Q: What does DFT (PBE) give for CuAu-I-type MnIr?
A: The total magnetic moment is 0.00 μB per formula unit.

Task: estimate the DFT (r2SCAN) result for Cu5Ti5Ta4NbO25 in C2/m.
Answer: total magnetic moment 0.00 μB per formula unit